DFT results

crystal  space group  system  theory  result
AlAg  Pmmn  -  AM05  N(E) within ~0.4 eV of E_F 0.259 states/eV per atom; Drude ħω_p (rms average over x, y and z) 6.663 eV; orientationally averaged ρλ figure of merit 12.75 10⁻¹⁶ Ω m²
Cu4Y3Ge4  Immm  -  vdW-DF2  N(E) within ~0.4 eV of E_F 0.246 states/eV per atom
SnTi4Sb  P-6m2  superlattice with a 1 + 1 repeat  TPSS  N(E) within ~0.4 eV of E_F 1.062 states/eV per atom
1T-ZrTe2  P-3m1  -  DFT (LDA)  N(E) within ~0.4 eV of E_F 0.351 states/eV per atom
Bi2ZrHf3P2  P3m1  -  DFT-HSE06  N(E) within ~0.4 eV of E_F 0.233 states/eV per atom
Cu4Y3Si4  C2/m  Gd dopant on an Y site (Gd_{Y}) (12-fold site), on 1 of 9 sublattice sites  DFT-r2SCAN  N(E) within ~0.4 eV of E_F 0.225 states/eV per atom; degree of spin polarisation around E_F -1.29 %; total magnetic moment per cell 7.069 μ_B; max. atomic spin moment m_s 7.108 μ_B
L12-ordered Pt3Co  -  Ta dopant on a Pt site (Ta_{Pt}), on 1 of 24 sublattice sites  DFT-PBEsol  N(E) within ~0.4 eV of E_F 1.245 states/eV per atom; degree of spin polarisation around E_F -46.77 %; max. atomic spin moment m_s 1.845 μ_B
Ti2Ni  Fd-3m  Nb substituting for Ni, 1 in 8  DFT-PBEsol  N(E) within ~0.4 eV of E_F 1.256 states/eV per atom
Ni3V  Pmmn  -  DFT-PBEsol  N(E) within ~0.4 eV of E_F 0.870 states/eV per atom
AlMn  Pm-3m  Pt dopant on a Mn site (Pt_{Mn}), 25% Pt doping  DFT-PBEsol  N(E) within ~0.4 eV of E_F 0.756 states/eV per atom; degree of spin polarisation around E_F -63.93 %; total magnetic moment per cell 4.591 μ_B; max. atomic spin moment m_s 1.592 μ_B
Ga4Mn3  R-3m  neutral Ga antisite on the Mn site (Ga_{Mn}) (11-fold site), supercell of 28 atoms  DFT-r2SCAN  N(E) within ~0.4 eV of E_F 0.486 states/eV per atom; degree of spin polarisation around E_F -27.36 %; total magnetic moment per cell 31.6 μ_B; max. atomic spin moment m_s 3.296 μ_B
Al4AgTi3  P2/m  neutral Ti vacancy defect (v_{Ti}) (next to 8 Al and 4 Ti), supercell of 32 atoms  BEEF-vdW  N(E) within ~0.4 eV of E_F 0.734 states/eV per atom
Ti8MnWCo2  C2/m  -  vdW-DF-cx  N(E) within ~0.4 eV of E_F 1.349 states/eV per atom
Mo8W2NbTa  P-1  (100) plane strained biaxially by -1.2%  DFT-PBEsol  N(E) within ~0.4 eV of E_F 0.515 states/eV per atom; strain energy 6.408 meV atom⁻¹; mean in-plane stress (negative in compression) -5.352 GPa
PtTiTe4  P-3m1  -  r2SCAN+SOC  N(E) within ~0.4 eV of E_F 0.472 states/eV per atom
SnPt2  I4/mmm  Ni dopant on a Pt site (Ni_{Pt}), on 1 of 16 sublattice sites  DFT-HSE06  N(E) within ~0.4 eV of E_F 0.300 states/eV per atom
L12 Pt3Ti  Pm-3m  Au dopant on a Ti site (Au_{Ti}), 11.1% Au doping  DFT (LDA)  N(E) within ~0.4 eV of E_F 0.474 states/eV per atom
BiSc4Te3  I4/mmm  In dopant on a Bi site (In_{Bi}), on 1 of 4 sublattice sites  DFT-r2SCAN  N(E) within ~0.4 eV of E_F 0.642 states/eV per atom
Pt2S3Te  P-1  -  WC  N(E) within ~0.4 eV of E_F 0.236 states/eV per atom
Y2SbTe  Fd-3m  -  SCAN+rVV10  N(E) within ~0.4 eV of E_F 0.371 states/eV per atom
ZrRh2Cu  Fm-3m  -  DFT-PBEsol  N(E) within ~0.4 eV of E_F 0.726 states/eV per atom
GaInNb4B2  P-6m2  -  r2SCAN+SOC  N(E) within ~0.4 eV of E_F 0.310 states/eV per atom
GaIn3As2NSb  Cm  -  AM05  N(E) within ~0.4 eV of E_F 0.193 states/eV per atom
ZrHfSc6Mg4  I4/mmm  (001) plane strained biaxially by +2%  DFT-r2SCAN  N(E) within ~0.4 eV of E_F 1.016 states/eV per atom; strain energy 2.953 meV atom⁻¹; mean in-plane stress (negative in compression) 1.090 GPa